Simulation summary

Crystal & Space group & System & Method & Result \\
\hline
MnCu7 & Fm-3m & neutral Cu vacancy, site 24d at 0 0.25 0.25, Cu-rich & r²SCAN & formation energy 1.1 eV \\
tetragonal CdIn2SnAs4 (cadmium indium tin arsenide) & I-4 & (211) slab & r²SCAN+rVV10 & surface energy 0.7 J/m2 \\
MgMnPt2 & Pmmm & +2.25% uniaxial strain along [110] & PET-OMat-S (machine-learned potential) & highest zone-centre vibration of the computed cell 295.0 cm⁻¹; energy relative to the unstrained cell 3.395 meV/atom; uniaxial stress, positive in tension 2.948 GPa \\
monoclinic Ag5Sn2Se7 (silver tin selenide) & C2 & - & r²SCAN+rVV10 & states at Fermi level with spin-orbit coupling 0.42 per eV per atom \\